First-principles data

Y6Si2TeSe3 in C2/m / r2SCAN+rVV10 / real dielectric function ε$_1$(633 nm): 4.0 / Im(ε) at 633 nm: 8.6
rhombohedral Rh$_3$Si$_7$Sr in R$\bar{3}$c, rhombohedral / r2SCAN meta-GGA / real dielectric function ε$_1$(633 nm): 9.5 / Im(ε) at 633 nm: 16